- C₄H₁₆Cl₂N₂O₁₀ in P2₁/c: r2SCAN+rVV10 ΔEf -0.41 eV atom⁻¹
- ScCu₆Ga₆ in Immm: r2SCAN ΔEf -0.28 eV atom⁻¹
- CaV₅O₇ in P2₁/c: r2SCAN+U ΔEf -2.48 eV atom⁻¹
- Zr₂V₄Sn₃C₃ in C2/c: r2SCAN ΔEf -0.52 eV atom⁻¹